CaF2 (space group Fm-3m), (110) surface, ending in half a plane of CaF2 over CaF2, from the bulk band edges / r²SCAN / surface ionization potential (IP) 7.83 eV [experiment: CaF2 (Fm-3m): surface ionisation energy 11.96 eV (printed as work function, counted from valence band top)]
RbAlSiO4 (space group Pna21) / r²SCAN / shear elastic modulus 30.7 GPa / elastic modulus 76.0 GPa / Poisson coefficient 0.24 / D_calc 3.16 g cm⁻³ / B 46.8 GPa / A^U 1.0 [experiment: density 3.14 g/cm³]
triclinic Rb2AuBr2Cl2 (space group P-1) / r2SCAN+rVV10 / distance to the convex hull 59 meV atom⁻¹ / energy of cohesion 2.93 eV atom⁻¹ / D_calc 4.32 g cm⁻³ / heat of formation with spin-orbit effects included -1.346 eV atom⁻¹
monoclinic Bi2O2(SO4) (space group C2/c), N-for-O substitution, site 8f at 0.09 0.36 0.78 / r2SCAN with HSE06 band edges (remark: further charges may be stable) / ZPL energy for electron capture by the 0 charge state 3.10 eV / reorganization energy for electron capture by the q = 0 defect 1.20 eV / average phonon energy for electron capture in charge state 0 67 meV / S (Huang–Rhys, lower bound) for e⁻ capture at q = 0 18.0 / classical nonradiative multiphonon (NMP) barrier for electron capture in charge state 0 0.75 eV / photoluminescence peak energy for radiative recombination of a conduction-band electron with the defect in charge state 0 1.90 eV
Cd6S2SeTe3 (space group P3m1) / SCAN / calculated minimum vertical band gap 0.404 eV
orthorhombic Sc2CoNiAl (space group Imm2) / r²SCAN / Δ_SC 0.064 meV / London length λ_L 54 nm / coherence length ξ 950 nm / phonon-enhanced Sommerfeld coefficient 11 mJ/(K² mol of formula units) / DOS at E_F summed over both spin channels 0.67 per eV per atom / Drude plasma frequency 4.3 eV
tetragonal Sc2PdGe2 (space group P4/mbm) / r²SCAN / Re(ε) at 633 nm 6.5 / imaginary part of the dielectric function at 633 nm 17
orthorhombic SrZrO3(010) covered by LaP(100) / r2SCAN+rVV10 / ideal work of separation 2.04 J m-2 / minimum distance across the interface d_min 2.56 Å / interface dipole barrier 1.04 eV